formula; space group; system; theory; remark; result
La5In2Sb; I4/mcm; -; DFT-r2SCAN; -; "La 5d electron count per atom (filled states) 2.2; DOS-weighted average of E − EF over occupied La 5d states -1.46 eV; La 4f electron count per atom (filled states) 0.1; DOS-weighted average of E − EF over occupied La 4f states -1.02 eV; In 5s electron count per atom (filled states) 1.1; DOS-weighted average of E − EF over occupied In 5s states -5.32 eV"
CsRbNa2Cl4; P2/m; -; DFT-HSE06; -; calculated band-gap energy 6.07 eV
Fe6Zn2CN; C2/m; -; DFT-r2SCAN; -; V/N 11.2 Å^3/atom
CaBe2P2; P-3m1; -; DFT-r2SCAN; -; "shortest Be–P distance 2.23 Å; shortest Ca–P distance 2.86 Å"
SrPtAuAl5; Imm2; -; DFT-r2SCAN; -; "Pt 5d electron count per atom (filled states) 9.1; DOS-weighted average of E − EF over occupied Pt 5d states -4.51 eV; Au 5d electron count per atom (filled states) 9.5; DOS-weighted average of E − EF over occupied Au 5d states -6.25 eV; Al 3p electron count per atom (filled states) 2.3; DOS-weighted average of E − EF over occupied Al 3p states -3.69 eV"
Li2NiZrO4; I-4m2; -; DFT-HSE06; -; magnitude of the largest Ni magnetic moment within atomic spheres 1.68 μB
MgAg2Au2; C2/m; -; DFT-r2SCAN; -; bulk modulus B 110 GPa
Cs2K2CdAs2; R-3m; -; r2SCAN+rVV10; -; "energy above the ground-state hull 9 meV/atom; E_coh per atom 2.09 eV/atom; mass density 3.38 g/cm3"
Pt2ZrSi; Cmcm; -; DFT-r2SCAN; -; "⟨q_Bader⟩(Pt) -1.27 e; ⟨q_Bader⟩(Zr) 1.84 e; ⟨q_Bader⟩(Si) 0.70 e"
HfAlSi; Fdd2; -; DFT-PBEsol; -; calculated band-gap energy 0.00 eV
ordered Sb2Se1.5S1.5; Pmc21; valence-band holes; HSE06 + spin-orbit coupling; -; "maximum power factor per unit relaxation time (PF/τ) at 300 K 10 ×10¹⁰ W/(m K² s); maximum power factor per unit relaxation time (PF/τ) at 600 K 20 ×10¹⁰ W/(m K² s); maximum power factor per unit relaxation time (PF/τ) at 900 K 29 ×10¹⁰ W/(m K² s)"
Ba2BiInS5(021) slab; Cmc21; -; DFT-r2SCAN; perhaps lowered by a distortion; surface formation energy 0.54 J/m2
Sc6AgTe2; P-62m; -; DFT-r2SCAN; -; calculated band-gap energy 0.00 eV
SrS3; Aea2; -; r2SCAN + spin-orbit coupling; -; σ/τ (undoped, 900 K) 0.0026 ×10¹⁸ per Ω m s
Fe2Al3Si; Fd-3m; -; DFT-r2SCAN; without LO-TO splitting; highest phonon wavenumber at q = 0 (without LO–TO splitting) 415 cm^-1
CsFeMo2O8; P-3m1; -; r2SCAN+U; -; mean combined spin moment of each Fe atom and the polarization it induces 5 μB
BaCrF5; C2/c; -; r2SCAN+U; -; "largest sphere-integrated spin magnetisation 2.38 μB; average spin splitting within 1 eV below the valence band maximum 0.010 eV; average spin splitting within 1 eV above the conduction band minimum 0.002 eV; energy of the most stable non-altermagnetic spin configuration with respect to the most stable altermagnetic one 0.0 meV per magnetic atom"
MgNbCo2; P4/mmm; -; HSEsol; -; V/N 14.7 Å^3/atom
Sr2MgSnS5; Cmc21; -; DFT-r2SCAN; -; formation energy -1.58 eV/atom
Pd7InSn2; I4/mmm; -; DFT-r2SCAN; -; "Sn 5s electron count per atom (filled states) 1.4; DOS-weighted average of E − EF over occupied Sn 5s states -7.96 eV; Sn 5p electron count per atom (filled states) 2.5; DOS-weighted average of E − EF over occupied Sn 5p states -3.58 eV"
Ba2TeSe5; Cm; -; r2SCAN + spin-orbit coupling; The undoped crystal's own electrons and holes change the coefficient by 10 μV/K or more up to 10¹⁸ per cm³ at 600 K and up to 10¹⁹ at 900 K, and the second set's often at heavier doping and lower temperature too. Those values, of which some even have their sign reversed, hang on the gap, and on giving electrons and holes the same relaxation time. r2SCAN usually makes a gap too narrow. HSE06 gives these bands a gap of 0.99 eV; "thermoelectric power of the undoped crystal at 300 K with density-of-states scattering -589 μV/K; thermoelectric power of the undoped crystal at 600 K with density-of-states scattering -403 μV/K; thermoelectric power of the undoped crystal at 900 K with density-of-states scattering -292 μV/K"
C8H10ClN3O; P-1; -; r2SCAN+rVV10; -; "shear modulus μ 4.3 GPa; modulus of elasticity 11.8 GPa; lateral contraction ratio ν 0.36; mass density 1.47 g/cm3; bulk modulus −V(∂P/∂V) 13.4 GPa; universal anisotropy index A^U 6.8"
NbRh3Ge2; P4/mmm; -; MS-PBEl; -; formation energy -0.48 eV/atom
LaS2; Pnma; -; DFT-r2SCAN; -; "dE_g/dP -35.1 meV/GPa; calculated dE_g/d ln V 2.49 eV; calculated aV (lowest direct gap) 3.58 eV; bulk modulus −V(∂P/∂V) 70.9 GPa"
film of RuAl(110) on TiN(001); -; -; r2SCAN+rVV10; -; "work of separation 2.92 J/m2; work of adhesion (capped at twice the metal surface energy) 2.92 J/m2; wetting angle 85 degrees; vertical distance across the interface 2.02 Å"
Ca5Ir3S12; P-62m; -; MACE-MPA-0 (machine-learned potential); -; V/N 20.8 Å^3/atom
Ti8GeBi2; C2/m; -; DFT-r2SCAN; -; "Ti 3d electron count per atom (filled states) 3.0; DOS-weighted average of E − EF over occupied Ti 3d states -1.42 eV; Ge 4s electron count per atom (filled states) 1.4; DOS-weighted average of E − EF over occupied Ge 4s states -9.17 eV; Ge 4p electron count per atom (filled states) 3.3; DOS-weighted average of E − EF over occupied Ge 4p states -3.06 eV"
VOF3; Pca21; -; DFT-HSE06; -; calculated band-gap energy 5.03 eV
Mn3AlC; Pm-3m; -; DFT-r2SCAN; -; "Mn 3d electron count per atom (filled states) 5.6; DOS-weighted average of E − EF over occupied Mn 3d states -2.91 eV; Al 3p electron count per atom (filled states) 2.6; DOS-weighted average of E − EF over occupied Al 3p states -3.33 eV; C 2p electron count per atom (filled states) 3.6; DOS-weighted average of E − EF over occupied C 2p states -4.91 eV"
Ti4Mo3Ga; Pmmm; -; DFT-r2SCAN; -; "Ti 3d electron count per atom (filled states) 2.8; DOS-weighted average of E − EF over occupied Ti 3d states -1.52 eV; Mo 4d electron count per atom (filled states) 5.5; DOS-weighted average of E − EF over occupied Mo 4d states -1.70 eV; Ga 4s electron count per atom (filled states) 1.2; DOS-weighted average of E − EF over occupied Ga 4s states -6.80 eV"
CaSc3Pd8; R3m; -; DFT-r2SCAN; -; V/N 17.6 Å^3/atom
CuAlBr4; P-42c; interstitial Al; r2SCAN+rVV10 with HSE06 band edges; further charges may be stable; "charge-state transition level (3+/+) referenced to the VBM 0.70 eV; charge-state transition level (3+/+) under the CBM 3.29 eV; charge-state transition level (+/0) referenced to the VBM 2.49 eV; donor ionization energy (+/0) 1.50 eV; acceptor ionization energy (0/−) 3.30 eV; charge-state transition level (0/−) under the CBM 0.69 eV"